First-principles data

| Formula | Symmetry | Theory | Result |
|---|---|---|---|
| Mo3RhAl4 | Cmmm, no. 65 | LDA | volume of the conventional unit cell (Z = 2) 228.5 Å³ |
| Au | - | r²SCAN | volume of the conventional unit cell (4 atoms) 71.25 Å³ |
| K2NiPuO6 | I4/mmm, no. 139 | r2SCAN+U | volume of the conventional unit cell (Z = 2) 258.6 Å³; volume per atom 12.93 Å³ |
| BaSrPtCl | P21/m | MACE-MPA-0 (machine-learned potential) | volume of the conventional unit cell (8 atoms) 252.2 Å³ |
| ZrNCl | R-3m, no. 166 | PBE+D3(BJ) | volume of the conventional unit cell (hexagonal axes) 309.2 Å³; number of formula units Z 6 |
| Ti2GeSi3 | C2221, no. 20 | LDA | volume of the conventional unit cell 333.4 Å³; number of atoms in the cell 24 |
| BaTeO2F4 | Cm, no. 8 | r²SCAN | volume of the conventional unit cell 240.8 Å³; number of atoms in the cell 16 |
| Cd2In2O5 | R3m, no. 160 | GGA-PBEsol | volume of the conventional unit cell (hexagonal axes) 394.5 Å³; number of formula units Z 3 |
| Cs3CdBr6 | Cmc21, no. 36 | r2SCAN+rVV10 | volume of the conventional unit cell (40 atoms) 1746 Å³; volume per atom 43.66 Å³ |
| Hg6S3Se2Te | R3m | r²SCAN | volume of the conventional unit cell (hexagonal axes, Z = 3) 1033 Å³ |
| rock-salt ScSe | Fm-3m | vdW-DF-C09 | volume of the conventional unit cell (Z = 4) 159.8 Å³; volume per atom 19.97 Å³ |
| La4AgIn | P4/mmm, no. 123 | r2SCAN+D3(BJ)-ATM | volume of the conventional unit cell (Z = 1) 183.8 Å³ |
| K3BrO | Pm-3m, no. 221 | GGA-PBEsol | volume of the conventional unit cell (5 atoms) 138.6 Å³ |
| pyrite FeS2 | Pa-3 | revPBE | volume of the conventional unit cell 160.4 Å³; number of atoms in the cell 12; volume per atom 13.37 Å³ |
| GaSbO4 | F-43m | MS-B86bl | volume of the conventional unit cell (Z = 4) 610.2 Å³ |
| Ta2O5 | Cmmm, no. 65 | LDA | volume of the conventional unit cell (14 atoms) 190.5 Å³ |
| Zr2Ta3Fe | P63/mmc | r²SCAN | volume of the conventional unit cell 225.1 Å³; number of formula units Z 2 |
| SnPb3 | P-4m2, no. 115 | GGA-PBEsol | volume of the conventional unit cell (4 atoms) 158.6 Å³; volume per atom 39.64 Å³ |
| FeHf5Te3 | Pnma, no. 62 | r²SCAN | volume of the conventional unit cell 887.4 Å³; number of formula units Z 4 |
| InBNSb | P-6m2, no. 187 | PBE+D3(BJ) | volume of the conventional unit cell (4 atoms) 76.68 Å³ |
| Zr2Al | P-62m, no. 189 | r²SCAN | volume of the conventional unit cell (Z = 2) 126.7 Å³ |
| Sr12Ag3Pt | R-3 | r²SCAN | volume of the conventional unit cell (hexagonal axes) 2228 Å³; number of atoms in the cell 48 |
| Ca2GaSn | Amm2 | r²SCAN | volume of the conventional unit cell 226.7 Å³; number of formula units Z 2; volume per atom 28.34 Å³ |
| Cu15Sb4BTe20 | P-4, no. 81 | r²SCAN | volume of the conventional unit cell 1080 Å³; number of atoms in the cell 40 |
| wurtzite MgTe | - | GGA-PBEsol | volume of the conventional unit cell (4 atoms) 133.5 Å³ |
| BeCuAgCl4 | I-4 | PET-OMAD-S (machine-learned potential) | volume of the conventional unit cell (Z = 2) 307.8 Å³ |
| Na2MnCl5 | Cmcm, no. 63 | r2SCAN+U+rVV10 | volume of the conventional unit cell 818.2 Å³; number of formula units Z 4 |
| TaN | P63/mmc | PET-OMAD-S (machine-learned potential) | volume of the conventional unit cell 41.73 Å³; number of atoms in the cell 4 |
| BaCr2S3 | Cmcm | r²SCAN | volume of the conventional unit cell 544.6 Å³; number of formula units Z 4 |
| Ti | Im-3m, no. 229 | GFN1-xTB (tight binding) | volume of the conventional unit cell (2 atoms) 35.59 Å³ |
| Sr4Mg2Sb3As | Cm, no. 8 | r²SCAN | volume of the conventional unit cell (20 atoms) 660.7 Å³ |
| Sc2InGaO6 | R3 | GGA-PBE | volume of the conventional unit cell (hexagonal axes) 354.8 Å³; number of atoms in the cell 30 |